DFT results

crystal  space group  system  method  Gd IS (vs. SmPd₃ source) [mm/s]  Gd quadrupole coupling constant [mm/s]  V_zz at the Gd nucleus [×10²¹ V/m²]  gadolinium electric field gradient (EFG) asymmetry parameter
CaGd2O4  Cmcm  155Gd Mössbauer spectrum  r2SCAN  0.46  -5.55  -12.6  0.70